{"compound": "monoclinic Sr2AuIn3", "space_group": "Cm", "method": "r2SCAN meta-GGA", "energy above hull [meV/atom]": 20, "cohesive energy [eV/atom]": 3.03, "states at Fermi level [per eV per atom]": 0.49, "unenhanced Sommerfeld coefficient [mJ/(mol K²)]": 6.84, "density [g/cm³]": 7.05, "formation energy with spin-orbit coupling [eV/atom]": -0.672}
{"compound": "orthorhombic Pd4SiAs", "space_group": "Pnma", "method": "r2SCAN meta-GGA", "energy above hull [meV/atom]": 0.0, "cohesive energy [eV/atom]": 4.55, "states at Fermi level [per eV per atom]": 0.36, "unenhanced Sommerfeld coefficient [mJ/(mol K²)]": 5.04, "density [g/cm³]": 9.83}
{"compound": "tetragonal Ba2Au3SnSb4", "space_group": "P-4m2", "method": "r²SCAN+rVV10", "energy above hull [meV/atom]": 87, "cohesive energy [eV/atom]": 3.64, "states at Fermi level [per eV per atom]": 0.26, "unenhanced Sommerfeld coefficient [mJ/(mol K²)]": 6.2, "density [g/cm³]": 8.78, "formation energy with spin-orbit coupling [eV/atom]": -0.586}
{"compound": "tetragonal ordered ZnIn0.5Ga4.5", "space_group": "I41/amd", "method": "r2SCAN meta-GGA", "energy above hull [meV/atom]": 109, "cohesive energy [eV/atom]": 2.47, "states at Fermi level [per eV per atom]": 0.32, "unenhanced Sommerfeld coefficient [mJ/(mol K²)]": 4.50, "density [g/cm³]": 6.46}